Simulation summary

* niningerite (magnesium sulfide), n-type conduction: r2SCAN + SOC Seebeck coefficient at 300 K (doping 1e+18 per cm³) -458 μV/K, Seebeck coefficient at 300 K (doping 1e+19 per cm³) -264 μV/K, Seebeck coefficient at 300 K (doping 1e+20 per cm³) -100 μV/K, Seebeck coefficient at 300 K (doping 1e+21 per cm³) -25 μV/K
* Li3Y6Al2In [Immm]: rev-vdW-DF2 (remark: doubtful: it includes the strain energy of another functional's geometry) energy of formation -0.27 eV per atom
* SrRh2SnSb (strontium rhodium tin antimonide) [P4/nmm]: r²SCAN reflectance (450 nm) 44 %, reflectance (550 nm) 50 %, reflectance (633 nm) 56 %, reflectance (650 nm) 58 %
* Tl2CeNp2S6 (thallium cerium neptunium sulfide) [C2/m]: r2SCAN+rVV10 volume 29.0 Å³ per atom
* HfFeGe [P4/nmm], (001) surface, 12.4 Å film: PBEsol+DMFT largest lasting moment of a d shell in the paramagnet 0.185 μB, largest instantaneous moment of a d shell 1.709 μB, mass enhancement of the quasiparticles 1.272
* Ni-Ir-Pt compound Ni5IrPt6 [Immm]: r²SCAN magnetisation 0.52 T, spin polarisation at Fermi level -39 %
* NiTeS [P3m1]: r2SCAN+rVV10 electrons per atom (filled shells, S 3p) 4.6, band centre from the Fermi level (filled shells, S 3p) -3.94 eV
* rubidium triiodide (RbI3) [Pnma], at 300 K: r2SCAN+rVV10 lattice thermal conductivity within one 100 nm grain (a) 0.28 W/(m K), lattice thermal conductivity within one 100 nm grain (b) 0.21 W/(m K), lattice thermal conductivity within one 100 nm grain (c) 0.26 W/(m K)
* Ba4BiInO8 (barium bismuth indium oxide) [Cmmm]: HSE06 calculated least direct gap 2.88 eV
* La-Mg-Ir-Ga compound La2MgIr4Ga3 [P-4m2]: r²SCAN energy of formation -0.77 eV per atom
* trigonal potassium hexafluorogermanate, n-type conduction: HSE06 + SOC Seebeck coefficient at 900 K (doping 1e+18 per cm³) -576 μV/K, Seebeck coefficient at 900 K (doping 1e+19 per cm³) -378 μV/K, Seebeck coefficient at 900 K (doping 1e+20 per cm³) -190 μV/K
* Mg3TeSe2 [Immm]: PBEsol energy of formation -1.09 eV per atom
* Zr2Ti3C5 [R-3m], neutral Ti-on-Zr antisite, 40-atom cell: r2SCAN+D3(BJ)-ATM density of states within about 0.4 eV of the Fermi level 0.144 states/eV per atom
* Sr2InGaS5 (strontium indium gallium sulfide) [Cmc21], free holes: r2SCAN + SOC Seebeck coefficient at 900 K (doping 1e+18 per cm³) 789 μV/K, Seebeck coefficient at 900 K (doping 1e+19 per cm³) 591 μV/K, Seebeck coefficient at 900 K (doping 1e+20 per cm³) 394 μV/K, Seebeck coefficient at 900 K (doping 1e+21 per cm³) 207 μV/K
* bismuth oxyselenide (Bi2O2Se) [C2/c], vacant O site, in the growth that favours it most: r2SCAN+rVV10 with HSE06 band edges (remark: further charges may be stable) formation energy with Fermi level at valence band top (charge +2) -1.90 eV, formation energy with Fermi level at valence band top (charge 0) 0.87 eV
* Zr-Hf-Ag compound ZrHfAg [P4/nmm]: HSE06 volume 21.3 Å³ per atom
* Pt2Se3Te [P3m1], at 2 GPa: HSE06+D3(BJ) volume 19.5 Å³ per atom
* Zn2Ga8Al [C2/m]: r²SCAN colour CIELAB (L*) 90, colour CIELAB (a*) -1, colour CIELAB (b*) -2, colour CIELAB (C*) 3
* Zn2P2O7 [C2]: HSE06 calculated band gap 5.96 eV
* Ni-Pt-Al compound Ni2Pt2Al [C2/m]: r²SCAN density 13.65 g/cm³, mean distance to the nearest neighbour 2.534 Å, mean distance from Ni to its 12 nearest neighbours 2.634 Å, mean distance from Pt to its 12 nearest neighbours 2.653 Å
* C-type aluminum metaphosphate [Cc]: r²SCAN distance to the next valence band 0.00 eV
* La-Sc-Al compound LaScAl6 [P-6m2]: r²SCAN quadrupole coupling size (Sc) 2.49 MHz, highest NQR line (Sc) 0.533 MHz
* cubic perovskite silver niobate, n-type conduction: r2SCAN + SOC highest power factor over relaxation time (300 K) 29 ×10¹⁰ W/(m K² s), highest power factor over relaxation time (600 K) 70 ×10¹⁰ W/(m K² s), highest power factor over relaxation time (900 K) 110 ×10¹⁰ W/(m K² s)
* Se4O9 [R-3], -3% biaxial strain in the (0001) plane, other dimensions held: vdW-DF3-opt1 energy relative to the unstrained cell 15.32 meV/atom, mean in-plane stress, positive in tension -6.974 GPa
* SrPH [P21/m]: r²SCAN electrons per atom (filled shells, P 3p) 4.5, band centre from the valence band top (filled shells, P 3p) -1.88 eV, electrons per atom (filled shells, H 1s) 1.0, band centre from the valence band top (filled shells, H 1s) -7.50 eV
* half-Heusler HfCoSb [F-43m], Sn on Sb's site: r2SCAN with HSE06 band edges transition level above valence band (0/-1) 0.03 eV, transition level below conduction band (0/-1) 1.45 eV
* cubic magnesium germanide: r²SCAN density 3.14 g/cm³, energy above competing phases -103 meV/atom, cohesive energy 2.79 eV/atom [experiment: density 3.09 g/cm³ (298 K)]
* Ti-Ag-Zn compound Ti8AgZn3 [P4/mmm]: r²SCAN field gradient Vzz (Ag) -6.56 ×10²¹ V/m², field gradient's asymmetry (Ag) 0.00
* Au3ScO6 [P-1]: r²SCAN mean phonon frequency (Au) 157 cm-1, mean phonon frequency (Sc) 253 cm-1, mean phonon frequency (O) 473 cm-1
* Pd12In3Ge (palladium indium germanide) [P4/mmm]: r²SCAN mean Bader basin volume (Pd) 16.1 Å³, mean Bader basin volume (In) 14.6 Å³, mean Bader basin volume (Ge) 13.5 Å³
* Fe5Si (iron silicide) [P-3m1], neutral vacant Si site, Si-rich: r²SCAN unrelaxed formation energy 3.22 eV
* La4Co3FeO12 (lanthanum cobalt iron oxide) [P-1]: r2SCAN+U and HSE06 static permittivity 26.7